| compound | symmetry | method | sunlight absorbed by an opaque piece [%] | daylight through a 10 nm film [%] | width of hyperbolic range [eV] | mean interband ε2 from 800 to 2500 nm |
|---|---|---|---|---|---|---|
| ordered Y₂Sn₀.₂₅Ge₀.₇₅Te | #166 | r2SCAN+rVV10 | 61 | 40 | 0.00 | 12 |
| Eu₂Sc₂Ge₂O | #139 | r2SCAN | 58 | 37 | 0.00 | 18 |
| La₃RuI₃ | #11 | r2SCAN+rVV10 | 69 | 59 | 0.36 | 7.4 |